DFT results

[r2SCAN+rVV10] melt-quenched amorphous Se47Te39Ge14 (remark: a learned potential made the glass): vibrational entropy at 300 K = 5.47 k_B per atom, zero-point energy = 22.7 meV/atom